Simulation summary

Formula; Space group; Functional; Remark; Net moment [μB/formula unit]
Tb2FeSi2; #12; r2SCAN meta-GGA; 4f moments left out; 0.00
Ba2DySbO6; Fm-3m; MS0; other calculations of this phase find no net moment; 5.0
Y2SbS; #166; r2SCAN meta-GGA; -; 0.00
GaAl3Ge4As4O24; #147; r2SCAN+rVV10; -; 0.00
BaCaTe4; P4/nbm; r2SCAN+rVV10; -; 0.00
DyMn4Al8; I4/mmm; r2SCAN meta-GGA; 4f moments left out; 0.00
D023 zirconium trialuminide; #139; r2SCAN meta-GGA; -; 0.00
B2 YRh; -; BEEF-vdW; -; 0.00
Zr4Si3Sb5; #115; r2SCAN meta-GGA; -; 0.00
Li2MnBr5; #8; HSE06 hybrid DFT; -; 0.00
VSCl; #11; r2SCAN+rVV10; the magnetic order is undecided; 2.00
Li4Ag4Cd3; #71; r2SCAN meta-GGA; -; 0.00
InFeVBr6; P312; optB86b-vdW; not the ground state; 6.51
Tl2MoO6; #2; r2SCAN meta-GGA; -; 0.00
tetrataenite (FeNi); -; DFT (PBEsol); -; 3.16
Co2PdCu3Sn2; #69; HISS; "doubtful; another spin order may be lower"; 3.56
CsSnBrCl2; #127; r2SCAN+rVV10; -; 0.00
Ce4Ni15Al5; #10; r2SCAN meta-GGA; the magnetic order is undecided; 0.39
ZrSn; #63; r2SCAN meta-GGA; -; 0.00
Sr3Cr4O12; #229; DFT (PBEsol); the magnetic order is undecided; 0.07
NaLi2Zn3P3; #44; r2SCAN+rVV10; -; 0.00
SrMg2Bi2; P-3m1; r2SCAN+rVV10; -; 0.00
V2NiPd5; #139; r2SCAN+rVV10; "doubtful; another spin order may be lower"; 2.60
K2PtSb; #63; r2SCAN+rVV10; -; 0.47
Mg4NiO5; #15; r2SCAN meta-GGA; -; 0.00
lithium borofluoride; #121; r2SCAN+rVV10; -; 0.00
sodium tetrafluoroscandate; #140; r2SCAN meta-GGA; -; 0.00
potassium manganate(V); #121; r2SCAN meta-GGA; -; 0.00
CoMn; #221; HSEsol; -; 5.35
SrY4As4; #139; r2SCAN meta-GGA; -; 0.50
MnCr2VTe6; #148; SCAN; -; 12.08
Pd2Co3Pt2Ni; #119; r2SCAN meta-GGA; another spin order may be lower; 8.72